With r2SCAN meta-GGA, we obtain for Ra3CdGe2O8 (P-3m1, No. 164) a r2SCAN gap without the coupling of 3.46 eV.
Calculations on LaCu2GaAl (I-4m2, No. 119) with r2SCAN meta-GGA yield an absorption of a small sphere in water (400 to 700 nm) of 20 μm²/μm³ and an absorption of a small sphere in water (700 to 1350 nm) of 6.2 μm²/μm³.
Calculations on a Zr dopant on an Y site in Y3CuSiS7 (P63, No. 173) (growth conditions most conducive to defect formation) with r2SCAN with HSE06 band edges (remark: further charges may be stable) yield a formation energy with Fermi level at valence band top (charge +1) of -0.88 eV, a formation energy with Fermi level at valence band top (charge 0) of 1.10 eV and a formation energy with Fermi level at valence band top (charge -1) of 4.28 eV.
With HSE12, we obtain for CsRbPdSi2 (P3m1, No. 156) a calculated smallest direct gap of 1.128 eV and a hole mass (harmonic mean over directions) of 0.645 m_e.
Calculations on LaPd2Sn3 (Pbcm) with r2SCAN meta-GGA yield a calculated band gap with spin-orbit coupling of 0.00 eV.
Calculations on FrVI3 (P63/mmc, No. 194) with r2SCAN with spin–orbit coupling yield an orbital moments (spins along c, V) of 0.020 μB and an orbital moments (spins along a, V) of 0.022 μB.
Calculations on an Y vacancy in YSc3O6 (P21/m, No. 11) (growth conditions most conducive to defect formation) with r2SCAN with HSE06 band edges (remark: further charges may be stable) yield a formation energy with Fermi level in mid gap of 1.05 eV.
Calculations on CaMg3Bi3 (R-3) with r2SCAN+rVV10 yield a states at Fermi level with spin-orbit coupling of 0.32 per eV per atom.
With r2SCAN+rVV10 shifted to the HSE06 gap, we obtain for TaTcS4 (Pm, No. 6) a calculated onset above band gap of 0.90 eV, an onset of direct absorption at 10 per μm of 1.97 eV and an efficiency of an ideal solar cell 0.5 μm thick by direct absorption of 10.9 %.
With HSE06 hybrid DFT, we obtain for Zn5Te4Se (P3m1, No. 156) a calculated band gap of 1.51 eV.
With r2SCAN+U+rVV10 shifted to the HSE06 gap, we obtain for (NH4)2CrCl5·H2O (Pnma, No. 62) an onset of direct absorption at 1 per μm of 4.31 eV, a calculated onset above band gap of 0.21 eV, an onset of direct absorption at 10 per μm of 4.87 eV, a direct absorption at 589 nm of 0.00 per μm and an efficiency of an ideal solar cell 0.5 μm thick by direct absorption of 0.0 %.
Calculations on RbMnCl2F (P4/mmm) with r2SCAN+U yield a quadrupole coupling size (Mn) of 47.3 MHz, a highest NQR line (Mn) of 14.2 MHz, a field gradient Vzz (Cl) of 8.68 ×10²¹ V/m², a field gradient's asymmetry (Cl) of 0.25, a quadrupole coupling size (Cl) of 17.1 MHz and a highest NQR line (Cl) of 8.66 MHz.
Calculations on PtBi2Se (R-3m, No. 166) with HSE06 hybrid DFT yield a calculated band gap with spin-orbit coupling of 0.00 eV.
Calculations on Ga2N (I41/amd, No. 141) with PET-OMat-S (machine-learned potential) yield a volume of 13.2 Å³ per atom.
With r2SCAN meta-GGA, we obtain for LaAgO2 (R-3m, No. 166) an electron mass (in the ab plane) of 0.98 m_e and an electron mass (along c) of 0.63 m_e.
With r2SCAN meta-GGA, we obtain for TlTaN2 (Pbca, No. 61) (spin-unpolarized) a calculated least direct gap of 2.22 eV.